Calculated properties

Y3SbTe2 (P-3m1) | r²SCAN+rVV10 | plasma frequency: 4.86 eV | rms Fermi velocity: 7.46 ×10⁵ m/s | resistivity times mean free path: 16.3 ×10⁻¹⁶ Ω m² | lowest plasma frequency: 4.78 eV | highest plasma frequency: 4.90 eV | resistivity times mean free path along best axis: 16.1 ×10⁻¹⁶ Ω m²
Ca3Pt3Tl2Pb (Amm2) | r2SCAN meta-GGA | plasma frequency: 3.79 eV | rms Fermi velocity: 5.75 ×10⁵ m/s | resistivity times mean free path: 21.9 ×10⁻¹⁶ Ω m² | lowest plasma frequency: 3.64 eV | highest plasma frequency: 3.95 eV | resistivity times mean free path along best axis: 20.8 ×10⁻¹⁶ Ω m²
Ba2AuZn2 (C2/m) | r2SCAN meta-GGA | plasma frequency: 2.80 eV | rms Fermi velocity: 3.60 ×10⁵ m/s | resistivity times mean free path: 24.6 ×10⁻¹⁶ Ω m² | lowest plasma frequency: 2.22 eV | highest plasma frequency: 3.06 eV | resistivity times mean free path along best axis: 21.3 ×10⁻¹⁶ Ω m²
Mg17RhZn11 (Cm) | r2SCAN meta-GGA | plasma frequency: 4.06 eV | rms Fermi velocity: 6.23 ×10⁵ m/s | resistivity times mean free path: 19.6 ×10⁻¹⁶ Ω m² | lowest plasma frequency: 3.98 eV | highest plasma frequency: 4.17 eV | resistivity times mean free path along best axis: 18.4 ×10⁻¹⁶ Ω m²
LaPdAl (Pnma) | r2SCAN meta-GGA | plasma frequency: 2.39 eV | rms Fermi velocity: 3.86 ×10⁵ m/s | resistivity times mean free path: 36.2 ×10⁻¹⁶ Ω m² | lowest plasma frequency: 1.97 eV | highest plasma frequency: 2.74 eV | resistivity times mean free path along best axis: 30.3 ×10⁻¹⁶ Ω m²
BaSrAl (I4mm) | r2SCAN meta-GGA | plasma frequency: 3.07 eV | rms Fermi velocity: 4.72 ×10⁵ m/s | resistivity times mean free path: 26.7 ×10⁻¹⁶ Ω m² | lowest plasma frequency: 2.36 eV | highest plasma frequency: 3.36 eV | resistivity times mean free path along best axis: 22.7 ×10⁻¹⁶ Ω m²
ScZr4Zn (C2/c) | r2SCAN meta-GGA | plasma frequency: 2.26 eV | rms Fermi velocity: 2.02 ×10⁵ m/s | resistivity times mean free path: 20.8 ×10⁻¹⁶ Ω m² | lowest plasma frequency: 2.12 eV | highest plasma frequency: 2.34 eV | resistivity times mean free path along best axis: 18.7 ×10⁻¹⁶ Ω m²
BaYB12 (P4/mmm) | r2SCAN meta-GGA | plasma frequency: 4.01 eV | rms Fermi velocity: 9.36 ×10⁵ m/s | resistivity times mean free path: 29.0 ×10⁻¹⁶ Ω m² | lowest plasma frequency: 3.25 eV | highest plasma frequency: 4.34 eV | resistivity times mean free path along best axis: 24.9 ×10⁻¹⁶ Ω m²
LaCu2InGe (P4/nmm) | r2SCAN meta-GGA | plasma frequency: 4.90 eV | rms Fermi velocity: 6.78 ×10⁵ m/s | resistivity times mean free path: 15.3 ×10⁻¹⁶ Ω m² | lowest plasma frequency: 4.28 eV | highest plasma frequency: 5.19 eV | resistivity times mean free path along best axis: 13.6 ×10⁻¹⁶ Ω m²
ZrCo5B2 (Immm) | r2SCAN meta-GGA | plasma frequency: 3.40 eV | rms Fermi velocity: 2.89 ×10⁵ m/s | resistivity times mean free path: 13.9 ×10⁻¹⁶ Ω m² | lowest plasma frequency: 2.90 eV | highest plasma frequency: 3.75 eV | resistivity times mean free path along best axis: 11.4 ×10⁻¹⁶ Ω m²
Fr2NaI (P4/mmm) | r²SCAN+rVV10 | plasma frequency: 1.94 eV | rms Fermi velocity: 5.03 ×10⁵ m/s | resistivity times mean free path: 69.0 ×10⁻¹⁶ Ω m² | lowest plasma frequency: 1.61 eV | highest plasma frequency: 2.09 eV | resistivity times mean free path along best axis: 57.8 ×10⁻¹⁶ Ω m²
Tb2Ni2In (Cmmm) | r2SCAN meta-GGA | plasma frequency: 4.36 eV | rms Fermi velocity: 5.28 ×10⁵ m/s | resistivity times mean free path: 14.4 ×10⁻¹⁶ Ω m² | lowest plasma frequency: 2.75 eV | highest plasma frequency: 5.21 eV | resistivity times mean free path along best axis: 10.2 ×10⁻¹⁶ Ω m²